Computed values

MnAs2O6 (P-31m); DFT-PBE; cell volume: 97.89 Å³; number of formula units Z: 1
ScBi3Ru2O9 (C2/m); SevenNet-0 (machine-learned potential); cell volume: 406.0 Å³; number of atoms in the cell: 30; volume per atom: 13.53 Å³